Calculated properties

formula	symmetry	theory	result
Ni₂S₇Sc₂	Fd3̄m, cubic	DFT (r2SCAN)	volume of the unit cell 1537 Å³; number of formula units Z 8
Cd₂STe	R3m, rhombohedral	DFT (r2SCAN)	unit cell volume (hexagonal axes) 361.0 Å³; number of formula units Z 3
CoNiSi₂	Pmc2₁, orthorhombic	PET-OMAD-S (machine-learned potential)	cell volume 92.66 Å³; number of atoms in the cell 8; volume per atom 11.58 Å³
Hf5BN4	I4/m	DFT (PBEsol)	unit-cell volume 236.4 Å³; number of atoms in the cell 20; volume per atom 11.82 Å³
As₄Bi₃O₁₆Sc	P2, monoclinic	DFT (PBEsol)	cell volume (Z = 1) 298.8 Å³
CsRbSe	F-43m	rSCAN	cell volume V 565.7 Å³; number of formula units Z 4
GaSbSeTe₂	R3m, rhombohedral	DFT-LDA	unit cell volume (hexagonal axes, Z = 3) 401.4 Å³
LiMn₄Sb₃	I4̄m2, tetragonal	r²SCAN+rVV10	volume of the conventional unit cell (16 atoms) 393.0 Å³